Simulation summary

According to DFT-r2SCAN, Ca2Au2O7 (Imma) has a unit cell volume of 545.6 Å³, a number of formula units Z of 4 and a volume per atom of 12.40 Å³.
According to EAM (force field), tetragonal Ti<sub>3</sub>Mo<sub>2</sub>Co (P4/mmm) has a unit cell volume of 95.08 Å³ and a number of atoms in the cell of 6.
At the DFT (LDA) level, orthorhombic SrCaCuGa (Amm2) shows a unit cell volume of 201.5 Å³ and a number of formula units Z of 2.
At the DFT-r2SCAN level, orthorhombic Cu<sub>2</sub>PtSi (Cmcm) shows a unit cell volume (Z = 4) of 207.8 Å³.
According to r²SCAN+rVV10, rhombohedral KLi<sub>2</sub>LaI<sub>6</sub> (R3) has a unit cell volume (hexagonal axes, Z = 3) of 1142 Å³ and a volume per atom of 38.05 Å³.
At the PBE+D3(BJ) level, hexagonal cesium cadmium bromide (CsCdBr<sub>3</sub>) (P6<sub>3</sub>/mmc) shows a unit cell volume of 346.6 Å³ and a number of atoms in the cell of 10.
According to r²SCAN+U, FeSiF6 (P-1) has a unit cell volume of 91.52 Å³ and a number of atoms in the cell of 8.
According to DFT-r2SCAN, SrB2O4 (Pbca) has a unit cell volume of 343.8 Å³ and a number of formula units Z of 4.
According to LAK, cesium silver antimony chloride double perovskite (Fm-3m) has a unit cell volume of 1260 Å³, a number of formula units Z of 4 and a volume per atom of 31.51 Å³.
According to PBE+U, Li4V3Mn3O12 (F222) has a unit cell volume of 906.4 Å³, a number of atoms in the cell of 88 and a volume per atom of 10.30 Å³.
According to DFT-PBEsol, rhombohedral Zr<sub>3</sub>CN (R-3) has a unit cell volume (hexagonal axes, 30 atoms) of 437.2 Å³.
At the rVV10 level, monoclinic La<sub>3</sub>H<sub>2</sub>FCl<sub>6</sub> (Cm) shows a unit cell volume of 557.3 Å³, a number of atoms in the cell of 24 and a volume per atom of 23.22 Å³.
According to r²SCAN+rVV10, trigonal Na<sub>2</sub>BaTe<sub>2</sub> (P-3m1) has a unit cell volume (Z = 1) of 180.8 Å³.
At the DFT-PBEsol level, trigonal PbHgSeTe (P3m1) (remark: doubtful) shows a unit cell volume (4 atoms) of 143.3 Å³.
According to DFT-r2SCAN, BiF3 (Pm-3m) has a unit cell volume of 92.72 Å³, a number of atoms in the cell of 4 and a volume per atom of 23.18 Å³.
At the r²SCAN+U level, orthorhombic NaCu<sub>3</sub>O<sub>2</sub> (Ibam) shows a unit cell volume (24 atoms) of 306.2 Å³.
According to rigid-ion Morse (force field), monoclinic MgZnO<sub>2</sub> (C2/m) has a unit cell volume of 222.9 Å³, a number of formula units Z of 6 and a volume per atom of 9.288 Å³.
According to DFT (LDA), rhombohedral Y<sub>2</sub>ScAlO<sub>6</sub> (R-3) has a unit cell volume (hexagonal axes) of 325.7 Å³, a number of formula units Z of 3 and a volume per atom of 10.86 Å³.
According to r²SCAN+U, tetragonal SrV<sub>4</sub>O<sub>9</sub> (P4/n) has a unit cell volume of 371.8 Å³ and a number of formula units Z of 2.
At the DFT-r2SCAN level, tetragonal LaYAg (I4mm) shows a unit cell volume (Z = 2) of 175.6 Å³ and a volume per atom of 29.27 Å³.
At the DFT-r2SCAN level, tetragonal CaGeTe<sub>2</sub> (P4/mmm) shows a unit cell volume (Z = 1) of 119.6 Å³.
According to DFT-PBEsol, tetragonal Ta<sub>2</sub>NbGa<sub>2</sub> (P4/mbm) has a unit cell volume of 162.7 Å³, a number of formula units Z of 2 and a volume per atom of 16.27 Å³.
According to r²SCAN+rVV10, trigonal RbAgPdCl<sub>6</sub> (P312) has a unit cell volume of 264.0 Å³, a number of formula units Z of 1 and a volume per atom of 29.33 Å³.
At the DFT-PBE level, orthorhombic Nd<sub>3</sub>Mn<sub>9</sub>Sn<sub>3</sub>Ge<sub>2</sub> (Amm2) shows a unit cell volume (Z = 2) of 648.7 Å³.